crystal; space group; functional; n_o(589 nm); refractive index n in the crystallographic c direction at λ = 589 nm
BPSe4; I-4; r²SCAN shifted to the HSE06 gap; 2.93; 2.78